According to r2SCAN+rVV10, Tl3Mn2HfTe6 in C2/m has a mean Bader charge (Tl) of 0.46 e, a mean Bader charge (Mn) of 1.01 e, a mean Bader charge (Hf) of 1.85 e and a mean Bader charge (Te) of -0.87 e.

At the r²SCAN level, Y6RhO12 in R-3 shows a mean Bader charge (Y) of 2.23 e, a mean Bader charge (Rh) of 2.02 e and a mean Bader charge (O) of -1.28 e.